Simulation summary

thallium copper oxide (Tl3CuO2) [Pnnm, No. 58] | r2SCAN+rVV10 | energy of formation: -0.54 eV/atom
Ca-Y-Pd compound Ca2YPd9 [P4/mmm, No. 123] | r²SCAN | energy of formation: -0.64 eV/atom